DFT results

MnAl31O47F in P1 by r²SCAN -> formation energy -3.17 eV/atom
NaNdFeWO6 in P21 by r²SCAN+U -> formation energy -2.55 eV/atom
Ti4IrAu in P4/mmm by OFR2 (remark: doubtful: it includes the strain energy of another functional's geometry) -> formation energy -0.55 eV/atom
Zr5W in Cm by r²SCAN -> formation energy 0.10 eV/atom
PtAuSn6 in C2/m by r²SCAN -> formation energy -0.14 eV/atom
NiZnGa2 in Cmcm by r²SCAN -> formation energy -0.19 eV/atom
spinel trihafnium tetranitride by r²SCAN -> formation energy -1.86 eV/atom
CuAl2-type Ta2Ni by HSE (remark: doubtful: it includes the strain energy of another functional's geometry) -> formation energy -0.22 eV/atom
SmPd2Al3 in P6/mmm by BEEF-vdW -> formation energy -0.82 eV/atom
lithium nitride hydride in I41/a by r²SCAN -> formation energy -0.46 eV/atom
Nb2GaC MAX phase in P63/mmc by PET-OMat-S (machine-learned potential) -> formation energy -0.55 eV/atom
Ti3GaN4 in Pm-3m by PET-OMAD-S (machine-learned potential) -> formation energy -1.43 eV/atom
MnCoRhSi in F-43m by r²SCAN -> formation energy -0.60 eV/atom
sodium zinc orthosilicate in Pc by HSE -> formation energy -2.23 eV/atom
SrPb2Te3 in P-3m1 by GGA-PBEsol -> formation energy -0.81 eV/atom
CaV3O8 in P21/m by r²SCAN+U -> formation energy -2.62 eV/atom
Zn2Al3GaO8 in R-3m by GGA-PBEsol -> formation energy -2.48 eV/atom
Ti2NbSi2 in P4/mbm by r²SCAN+rVV10 -> formation energy -0.81 eV/atom
NaBaScBr6 in P-31c by r²SCAN+rVV10 -> formation energy -2.06 eV/atom
Y4RuAg3 in P4/mmm by r²SCAN -> formation energy -0.34 eV/atom
MgGe3Br8 in R-3m by r²SCAN+rVV10 -> formation energy -0.83 eV/atom
Pd3Au in Pmm2 by MACE-MPA-0 (machine-learned potential) -> formation energy -0.02 eV/atom
MoWRhCo in Pmmm, 1 + 1 superlattice by SevenNet-l3i5 (machine-learned potential) -> formation energy -0.08 eV/atom
VWPd2 in Cmmm by r²SCAN -> formation energy -0.02 eV/atom